When MgZrRh (space group Pnma) is calculated with r²SCAN, the permittivity at 633 nm (ε1) is 1.4 and the permittivity at 633 nm (ε2) is 16.
When FeRhIrGa (space group F-43m) is calculated with r²SCAN, the interband ε2 (0.5 eV) is 21, the interband ε2 (0.75 eV) is 15, the interband ε2 (1 eV) is 14, the interband ε2 (1.25 eV) is 15, the interband ε2 (1.5 eV) is 17 and the interband ε2 (2 eV) is 26.
We ran DD-RSH-CAM on the point defect Vac_O in brownmillerite Sr2ScGaO5 (8c site (0.01, 0.75, 0.25)) (remark: further charges may be stable) and found that its transition level above valence band (+2/+1) is 3.91 eV, its transition level below conduction band (+2/+1) is 2.08 eV, its transition level above valence band (+1/0) is 5.05 eV and its transition level below conduction band (+1/0) is 0.94 eV.
We ran r²SCAN on SrEu(OH)2Br2 (space group Cm) and found that its magnetisation is 0.53 T.
We ran HSE06 on migration of the Zn interstitial in α-quartz silica (2+ charge state) (remark: this method missed its lab check) and found that its migration barrier (along [0 0 1]) is 0.11 eV.
When M-type ytterbium tantalate is calculated with r²SCAN, the hole mass (at 5° from the normal to the bc plane) is 2.2 m_e, the hole mass (at 5° from c) is 5.7 m_e and the hole mass (along b) is 10 m_e.
When MnNi2Ir (space group I-4m2) is calculated with r²SCAN, the reflectance (450 nm) is 65 %, the reflectance (550 nm) is 66 %, the reflectance (633 nm) is 63 % and the reflectance (650 nm) is 62 %.
When Ni2RhCu (space group P4/mmm) is calculated with r²SCAN, the interband ε2 (3 eV) is 11 and the interband ε2 (5 eV) is 5.1.
We ran r²SCAN+rVV10 on C18H10Cl2N2O4 (space group P21/c) and found that its energy above hull is 317 meV/atom, its cohesive energy is 5.34 eV/atom and its density is 1.78 g/cm³.
We ran HSE06 on B3As2Sb (space group I-4m2) (at a pressure of 5 GPa) and found that its theoretical band gap is 1.4 eV.
When magnesium thioaluminate (MgAl2S4) (space group R-3m) is calculated with rVV10, the formation energy is -1.3 eV per atom.
We ran r²SCAN+rVV10 on Sn3As2Te2S4 (space group R-3m) and found that its exfoliation energy is 20.3 meV/Å², its exfoliation energy is 26 meV/atom and its layer ionisation energy is 4.31 eV.
We ran r²SCAN shifted to the HSE06 gap on LaMn2SiN (space group Cmcm) and found that its refractive index at 589 nm (along a) is 3.18, its refractive index at 589 nm (along b) is 3.98 and its refractive index at 589 nm (along c) is 2.58.
When dicopper antimonide (Cu2Sb) (space group P4/nmm) is calculated with r²SCAN, the rms displacement along one axis at 0 K (Cu) is 0.049 Å and the rms displacement along one axis at 0 K (Sb) is 0.038 Å.
We ran r²SCAN+rVV10 on CH4EuNaO7P2 (space group P21/c) and found that its field gradient Vzz (Na) is 0.81 ×10²¹ V/m², its field gradient's asymmetry (Na) is 0.64, its quadrupole coupling size (Na) is 2.04 MHz, its highest NQR line (Na) is 1.09 MHz, its field gradient Vzz (C) is 0.145 ×10²¹ V/m² and its field gradient's asymmetry (C) is 0.57.
When Sc3Ti5C8 (space group R-3m) is calculated with SOGGA, the volume is 11 Å³ per atom.
We ran r²SCAN+rVV10 on C19H14NOPS (space group P-1) and found that its hole mass (along a) is 9.4 m_e and its hole mass (at 14° from b) is 21 m_e.
We ran r²SCAN on Ge2SnTe4 (space group C2/m) (under biaxial strain of -2.4% in the (001) plane, other dimensions fixed) (remark: doubtful) and found that its energy relative to the unstrained cell is 10.43 meV/atom.
When nickel carbonate (NiCO3) (space group Pnma) is calculated with r²SCAN+U, the field gradient Vzz (Ni) is -1.30 ×10²¹ V/m², the field gradient's asymmetry (Ni) is 0.61, the quadrupole coupling size (Ni) is 5.10 MHz, the highest NQR line (Ni) is 2.70 MHz, the field gradient Vzz (C) is 3.26 ×10²¹ V/m² and the field gradient's asymmetry (C) is 0.01.
When electrons in Y2Ag2Te3Se (space group Cm) is calculated with r²SCAN + SOC (remark: The undoped crystal's own electrons and holes change the coefficient by 10 μV/K or more up to 10¹⁸ per cm³ at 900 K, and the second set's often at heavier doping and lower temperature too. Those values hang on the gap, and on giving electrons and holes the same relaxation time. r2SCAN usually makes a gap too narrow. HSE06 gives these bands a gap of 1.23 eV), the Seebeck coefficient at 300 K (doping 1e+18 per cm³) is -498 μV/K, the Seebeck coefficient at 300 K (doping 1e+19 per cm³) is -301 μV/K, the Seebeck coefficient at 300 K (doping 1e+20 per cm³) is -120 μV/K and the Seebeck coefficient at 300 K (doping 1e+21 per cm³) is -39 μV/K.
When the Zr_Al-H_i associate in 2H-aluminum nitride is calculated with HSE06, the binding energy (positive if they attract) (Fermi level at the valence band's top) is -0.33 eV, the binding energy (positive if they attract) (Fermi level at mid-gap) is 0.45 eV, the binding energy (positive if they attract) (Fermi level at the conduction band's bottom) is 0.44 eV and the binding energy (positive if they attract) (between neutral defects) is 3.52 eV.
We ran PBEsol on Al3PBi2 (space group P3m1) and found that its lowest optical phonon at the zone centre (negative if imaginary) is 23.35 cm⁻¹.
We ran PBEsol on BaB2PbO6 (space group R-3) (+2% (10-10) biaxial strain) (remark: without LO-TO splitting) and found that its highest zone-center phonon is 1192 cm⁻¹.
When Rb2Ag2PuS4 (space group C2/m) is calculated with r²SCAN+rVV10, the energy above hull is 0.0 meV/atom, the cohesive energy is 3.90 eV/atom, the density is 5.59 g/cm³ and the formation energy with spin-orbit coupling is -1.234 eV/atom.